Computed values

compound	symmetry	theory	result
InGa3S4	P3m1	PBE+D3(BJ)	cell volume 181.7 Å³; number of formula units Z 1
GaAlBi2	P3m1	DFT (PBE)	unit cell volume 133.6 Å³; number of atoms in the cell 4; volume per atom 33.41 Å³
MnFeIr₆Al₄	No. 12	hybrid DFT (HSE06)	conventional cell volume 324.2 Å³; number of formula units Z 2; volume per atom 13.51 Å³
NiSc₂O	No. 160	hybrid DFT (HSE06)	volume of the conventional unit cell (hexagonal axes) 166.3 Å³; number of formula units Z 3
ZrSc₃Au₄	No. 107	DFT (PBEsol)	unit cell volume (16 atoms) 311.8 Å³; volume per atom 19.49 Å³
KAgSe	No. 194	DFT (PBEsol)	unit cell volume (Z = 2) 160.2 Å³
NbSi3C2Ge2	Cmm2	DFT (PBE)	cell volume (Z = 2) 253.5 Å³
zinc-blende GaP	F-43m	rSCAN	unit-cell volume 164.3 Å³; number of atoms in the cell 8
IrCu₁₁	No. 12	r²SCAN+rVV10	unit-cell volume (24 atoms) 278.2 Å³
Pt₃Al	No. 187	MACE-MPA-0 (machine-learned potential)	unit cell volume 61.02 Å³; number of atoms in the cell 4
Fr₃CsBr₄Cl₄	No. 38	DFT (r2SCAN)	conventional cell volume (24 atoms) 1042 Å³
MgPd₂Cd	No. 123	DFT (r2SCAN)	cell volume 65.12 Å³; number of formula units Z 1
Mn3CoSi4	R3	DFT (r2SCAN)	conventional cell volume (hexagonal axes, Z = 3) 276.0 Å³
HfNbTi2O8	C2/m	DFT (PBEsol)	unit-cell volume (Z = 2) 268.9 Å³
BaLaPd₂	No. 11	DFT (r2SCAN)	unit cell volume 225.6 Å³; number of formula units Z 2
LuYAl2O6	Imm2	DFT (PBEsol)	cell volume V 199.8 Å³; number of atoms in the cell 20